PtZrCa₂O₆ [C2/m] | PET-OMat-S (machine-learned potential) | cell volume V: 247.9 Å³ | number of formula units Z: 2
Al₈GaInP₈Sb₂ [C2] | PBEsol | cell volume V: 896.1 Å³ | number of formula units Z: 2
K₆MnGa₃O₁₂H₄F₂ [P1] | r²SCAN | cell volume V: 410.8 Å³ | number of formula units Z: 1
SnAgLi₂ [F4̄3m] | PBEsol+D3(BJ) | cell volume V (Z = 4): 257.8 Å³
MoW₂Nb [F4̄3m] | HISS | cell volume V (Z = 4): 256.7 Å³ | volume per atom: 16.04 Å³
InSc3N4 [Pmm2] | PBE | cell volume V: 111.8 Å³ | number of formula units Z: 1
Cs2IrO3 [Immm] | r²SCAN | cell volume V: 261.0 Å³ | number of formula units Z: 2
SnLaSb₂ [C222₁] | r²SCAN+rVV10 | cell volume V: 475.5 Å³ | number of atoms in the cell: 16